Calculated properties

OsPt₄ (space group I4/m) by r²SCAN+SOC -> mean density of states in a window of roughly ±0.2 eV centred on EF 0.988 states/eV per atom
AgHfF₅ (space group Immm), CB electrons by HSE06 + spin-orbit coupling -> maximum power factor divided by relaxation time at room temperature 3.3 ×10¹⁰ W/(m K² s), maximum power factor divided by relaxation time at 600 K 9.2 ×10¹⁰ W/(m K² s), maximum power factor divided by relaxation time at 900 K 16 ×10¹⁰ W/(m K² s)
BaMnPuSe₄ (space group P2₁/m) by r²SCAN+rVV10 -> average volume of barium atoms by Bader partitioning 26.9 Å3, average volume of manganese atoms by Bader partitioning 13.0 Å3, average volume of plutonium atoms by Bader partitioning 21.4 Å3, average volume of selenium atoms by Bader partitioning 31.8 Å3
Cu₃B₆O₁₂·H₂O (space group Fdd2) by r²SCAN -> effective DOS Nv (T = 300 K) 3.8e+20 cm⁻³, energy separation to the next valence band of the same spin 0.01 eV, energy distance to the opposite-spin VBM 0.05 eV
MgIrSn (space group F-43m) by r²SCAN -> N(EF) 0.49 per eV per atom
LaAuO (space group P4/nmm), O vacancy by r²SCAN with HSE06 band edges (remark: The perfect crystal gains by a distortion that a defect or a carrier set off in another calculation, so it is probably unstable at 0 K, and these numbers are for the undistorted form; Its formation energy is below zero at every Fermi level, so either the crystal takes up this defect in bulk, or a competing phase that would limit it isn't listed) -> (+/2+) charge transition level above the VBM 0.34 eV, (+/2+) charge transition level below the CBM 0.04 eV, (0/+) charge transition level above the VBM 0.37 eV, (0/+) charge transition level below the CBM 0.01 eV
Sc2BC2 (space group I4/mmm) by r²SCAN -> Fermi velocity vF (rms) 0.45 ×10⁶ m/s, spin-summed density of states at the Fermi energy 0.34 per eV per atom, EPC constant λ 0.31, transport electron-phonon coupling constant 0.35, median phonon energy weighted by α_tr²F(ω)/ω 40 meV, energy below which phonons contribute half of the electrical resistivity at 77 K 27 meV
PdAsS (space group P2₁3) by PBEsol+DMFT at 600 K with a fixed double counting -> magnetic-ion share of the DMFT DOS at the gap edge where that share is smaller (0 if gapless or if a wide band sets the gap) 0.00 %
ordered Mg₀.₂₅Zn₀.₇₅O (space group Pmn2₁) by r²SCAN+rVV10 -> formation energy per atom -1.98 eV atom⁻¹
Fr₂CuAgO₄ (space group Amm2), +3% [100] uniaxial strain, lateral dimensions fixed by GGA-PBEsol -> lowest ω_opt(Γ) (< 0 if imaginary) 39.89 cm⁻¹
RaNiIO₆ (space group P312) by r²SCAN -> Bader partial charge averaged over Ra sites 1.75 e, Bader partial charge averaged over Ni sites 1.47 e, Bader partial charge averaged over I sites 3.58 e, Bader partial charge averaged over O sites -1.13 e
InAlPAs (space group Pmm2) by HSE -> distance from As to its farthest first-shell neighbor 2.607 angstrom
Sc₆Pd₅Pt (space group Immm) by r²SCAN -> dNN(Sc–Pt) 2.83 angstrom, dNN(Sc–Pd) 2.84 angstrom
ScZrNi₂ (space group Fm-3m) by GGA-PBEsol -> shear elastic modulus 44 GPa, Young's modulus of elasticity 119 GPa
L21 HfCu₂Al, substitutional Ag on the Cu site, 1 out of 16 by AM05 -> mean density of states in a window of roughly ±0.4 eV centred on EF 0.302 states/eV per atom
LiCdCoF₆ (space group C2/c) by r²SCAN+U -> electric field gradient (EFG) Vzz at lithium nuclei -0.04 ×10²¹ V/m², (Vxx − Vyy)/Vzz at the Li site 0.24, magnitude of CQ(Li) 0.039 MHz, highest Li NQR frequency 0.020 MHz, electric field gradient (EFG) Vzz at cadmium nuclei -2.54 ×10²¹ V/m², (Vxx − Vyy)/Vzz at the Cd site 0.43
Na₂AmCl₆ (space group P4₂/mnm) by r²SCAN+rVV10 -> energy separation to the next valence band of the same spin 0.00 eV
ScZr₂Rh₄Zn (space group R-3m) by r²SCAN (remark: elastically unstable) -> stiffness coefficient c11 236 GPa, stiffness coefficient c12 164 GPa, stiffness coefficient c13 130 GPa, stiffness coefficient c33 264 GPa, stiffness coefficient c44 8.7 GPa, stiffness coefficient c14 -37.2 GPa
Bi2FeSnO6 (space group P21/c) by r²SCAN+U -> logarithmic derivative of the magnetic moment with respect to volume 0.01, modulus of hydrostatic compression 146 GPa
NaPdInF₆ (space group P-31c) by r²SCAN shifted to the HSE06 gap -> optical absorption edge at 1 μm⁻¹ (direct transitions only) 4.75 eV, computed absorption onset energy minus bandgap 0.52 eV, optical absorption edge at 10 μm⁻¹ (direct transitions only) 6.66 eV, α at 589 nm (direct transitions only) 0.00 per μm, ideal solar cell efficiency for a 0.5 μm thick absorber with direct absorption only 0.0 %
LaCoNiGa₅ (space group C2/c) by r²SCAN+rVV10 -> mean density of states in a window of roughly ±0.4 eV centred on EF 0.389 states/eV per atom
BaSrGe₃ (space group Cmmm) by r²SCAN -> ε′(633 nm) 6.2, imaginary permittivity ε″ at 633 nm 11
delafossite silver chromium dioxide by r²SCAN+U shifted to the HSE06 gap -> optical absorption edge at 1 μm⁻¹ (direct transitions only) 3.76 eV, computed absorption onset energy minus bandgap 0.62 eV, optical absorption edge at 10 μm⁻¹ (direct transitions only) 3.85 eV, α at 589 nm (direct transitions only) 0.00 per μm, ideal solar cell efficiency for a 0.5 μm thick absorber with direct absorption only 0.3 %
Ti₈CuC₄ (space group C2/m) by r²SCAN -> Ti 3d orbital occupancy per atom 2.8, centroid of the occupied Ti 3d PDOS (EF = 0) -2.05 eV, Cu 3d orbital occupancy per atom 9.7, centroid of the occupied Cu 3d PDOS (EF = 0) -2.65 eV, C 2p orbital occupancy per atom 3.4, centroid of the occupied C 2p PDOS (EF = 0) -3.51 eV
SrGa2Se4 (space group Cccm) by HSE -> computed band gap 2.78 eV
CdI2-type hafnium(IV) sulfide, temperature: 600 K by r²SCAN+rVV10 -> median group velocity vg of the heat carriers in the most thermally resistive direction 1.5 km/s, median lifetime of the phonons responsible for heat conduction along the hardest heat-flow direction 37 ps
TiFe₅ (space group Cmmm) by r²SCAN -> total magnetic moment per atom 1.74 Bohr magnetons per atom
Ca₂Rh₃IrSn₄ (space group P-4m2) by r²SCAN -> 3d-projected local density of states at the Fermi level per eV per calcium atom 0.34, 4d-projected local density of states at the Fermi level per eV per rhodium atom 0.52, 5d-projected local density of states at the Fermi level per eV per iridium atom 0.36, 5s-projected local density of states at the Fermi level per eV per tin atom 0.046, 5p-projected local density of states at the Fermi level per eV per tin atom 0.43
NiAuBi2 (space group P-3m1) by PET-OMat-S (machine-learned potential) -> elastic constant C44 29.58 GPa, Hill-averaged Poisson ratio 0.350, polycrystalline longitudinal sound velocity 3.025 km/s, transverse wave speed cT in a polycrystalline solid 1.452 km/s, elastic Debye temperature θD 170.7 K
indium orthovanadate (InVO₄) (space group Cmcm), temperature: 300 K by r²SCAN -> κph ∥ a 15 W/(m K), lattice thermal conductivity along the b axis 9.2 W/(m K), lattice thermal conductivity κl in the c direction 11 W/(m K)
Cs₂SnNb₆Cl₁₈ (space group R-3) by r²SCAN+rVV10 -> Bader partial charge averaged over Cs sites 0.88 e, Bader partial charge averaged over Sn sites 1.39 e, Bader partial charge averaged over Nb sites 1.39 e, Bader partial charge averaged over Cl sites -0.64 e
LaMg₂P₂ (space group P-3m1) by first-order quasi-harmonic phonons in HSE06 (with r²SCAN's k-mesh correction) -> HSE06 volume at room temperature including vibrational effects 22.43 Å³/atom, fraction of the positive expansion contribution compensated by NTE modes (mode Grüneisen parameter γi < 0) at room temperature, calculated with HSE06 0.00 %